DFT results

| compound | symmetry | theory | remark | p type limit above valence band [eV] | n type limit below conduction band [eV] |
|---|---|---|---|---|---|
| Cu2ScGaO4 | P-3m1 | r2SCAN with HSE06 band edges | - | -0.53 | 1.13 |
| Cd3BeTe4 | No. 215 | r2SCAN+rVV10 with HSE06 band edges | - | -0.40 | 0.37 |
| Ga4SnSb2Se | No. 121 | r2SCAN+rVV10 with HSE06 band edges | - | 0.17 | 0.42 |
| Sr2CaMoO6 | P21/c | r2SCAN with HSE06 band edges | only lower bounds | 1.97 | -0.55 |
| HgIn4P4S | No. 160 | r2SCAN+rVV10 with HSE06 band edges | - | 1.13 | 0.04 |
| Cu2CdGeTe2Se2 | No. 5 | r2SCAN+rVV10 with HSE06 band edges | - | -0.08 | 0.26 |